First-principles data

DFT (r2SCAN) run on Ta3Ga (Cmcm) finished: total spin moment = 0.00 μB/formula unit
DFT (r2SCAN) run on Nb₆Mo₅Mn (Immm) finished: total spin moment = 0.00 μB/formula unit
hybrid DFT (HSE06) run on CaB₂C₂ (P4/mbm) finished: total spin moment = 0.00 μB/formula unit
r2SCAN+U run on LiCoPdF₆ (P4₂nm) finished: total spin moment = 0.00 μB/formula unit
r2SCAN+rVV10 run on Pd₂S₃ (Pmmn) finished: total spin moment = 0.00 μB/formula unit
DFT-PBEsol run on MnHgS₂ (Pmc2₁) (remark: not the ground state) finished: total spin moment = 4.99 μB/formula unit
r2SCANh run on PbZn₁₅Ta₈N₂₄ (P1) finished: total spin moment = 0.00 μB/formula unit
DFT (r2SCAN) run on Mn4Ta2O9 (P-3c1) finished: total spin moment = 0.00 μB/formula unit
DFT (r2SCAN) run on LuCu₅S₄ (P2/c) finished: total spin moment = 0.00 μB/formula unit
DFT (r2SCAN) run on NbCoPd₄ (P4/nmm) (remark: the magnetic order is undecided) finished: total spin moment = 0.00 μB/formula unit
DFT-PBE run on ScTaCrB₆ (Pmma) finished: total spin moment = 0.00 μB/formula unit
DFT (r2SCAN) run on Ba₂AmTaO₆ (R-3) finished: total spin moment = 6.0 μB/formula unit
r2SCAN+rVV10 run on Mn₂VS₄ (P2/m) (remark: the magnetic order is undecided) finished: total spin moment = 0.52 μB/formula unit
DFT-PBEsol run on NiIn2O4 (Fd-3m) (remark: another spin order may be lower) finished: total spin moment = 2.00 μB/formula unit
DFT (r2SCAN) run on Heusler Co₂TiAl (Fm-3m) finished: total spin moment = 0.00 μB/formula unit
r2SCAN+rVV10 run on KLiSe (P4/nmm) finished: total spin moment = 0.00 μB/formula unit